Ba2WO3F4 [Cc, monoclinic], V_O defect, site 4a at 0.06 0.41 0.18 by r2SCAN with HSE06 band edges (remark: further charges may be stable) => zero-phonon line for hole capture in charge state +1 3.66 eV, dFC (hole capture, initial charge state +1) 1.31 eV, ⟨ħω⟩ (h⁺ capture, initial q = +1) 80 meV, lower bound on the Huang–Rhys factor S for hole capture in charge state +1 16.5, free-to-bound emission peak (radiative hole capture, initial q = +1) 2.35 eV
ordered Mg0.8Zn0.2O [C2/m, monoclinic], V_O defect, site 4i at 0.4 0 0.1 by r2SCAN with HSE06 band edges (remark: further charges may be stable) => ZPL (e⁻ capture at q = +2) 2.86 eV, relaxation energy for electron capture in charge state +2 1.15 eV, average phonon energy for electron capture in charge state +2 61 meV, lower limit on the Huang–Rhys factor for electron capture by a center of charge +2 18.9, classical ΔEb for nonradiative electron capture at charge +2 0.63 eV, photoluminescence peak energy for radiative recombination of a conduction-band electron with the defect in charge state +2 1.70 eV